DFT results

Cu3GeO4 (space group C2/m)
functional: HSE06
modulus of elasticity (HSE06): 133 GPa
G_HSE06: 50 GPa
K: 131 GPa